Simulation summary

Calculations on HgCdSTe (P4/mmm) with PBE yield a cell volume of 101.1 Å³ and a number of atoms in the cell of 4.

Calculations on Ru2HfSi2 (I4/mmm) with MS0 yield a cell volume (10 atoms) of 152.0 Å³ and a volume per atom of 15.20 Å³.

Calculations on In3Ag2Co2Sb3 (P3m1) with r²SCAN yield a cell volume (10 atoms) of 212.8 Å³.

With PET-OMat-S+D3(BJ) (machine-learned potential), we obtain for Ga4In3P7 (R3m) a cell volume (hexagonal axes, 42 atoms) of 943.1 Å³.

Calculations on MoZrSi (Pnma) with r²SCAN yield a cell volume (12 atoms) of 202.5 Å³ and a volume per atom of 16.87 Å³.

With r²SCAN, we obtain for MgCaLi2C4N2 (Cm) a cell volume (Z = 2) of 233.4 Å³.

Calculations on ThSi (P6_3/mmc) with LDA yield a cell volume (4 atoms) of 128.5 Å³.

Calculations on GaAl7N8 (P3m1) with PET-OMAD-S (machine-learned potential) yield a cell volume (16 atoms) of 169.3 Å³.

With r²SCAN, we obtain for Mg2RhAg (Fm-3m) a cell volume of 257.1 Å³ and a number of formula units Z of 4.

Calculations on Ga4ScN5 (I-4m2) with r²SCAN yield a cell volume (20 atoms) of 239.2 Å³.

With r²SCAN, we obtain for NiFe4Ac4Ge7 (Cm) a cell volume (32 atoms) of 683.5 Å³.

Calculations on Ga3Pd2La (P6/mmm) with r²SCAN+rVV10 yield a cell volume of 108.7 Å³ and a number of atoms in the cell of 6.

Calculations on Ru11Mo (R32) with PBE yield a cell volume (hexagonal axes) of 499.7 Å³ and a number of atoms in the cell of 36.

Calculations on AlGa3NSb3 (Pmm2) with rev-vdW-DF2 yield a cell volume of 197.2 Å³ and a number of formula units Z of 1.

Calculations on T′-PdLa2O4 with r²SCAN+rVV10 yield a cell volume of 205.5 Å³ and a number of formula units Z of 2.

With SevenNet-0 (machine-learned potential), we obtain for SnGe (P63mc) a cell volume of 120.0 Å³ and a number of formula units Z of 2.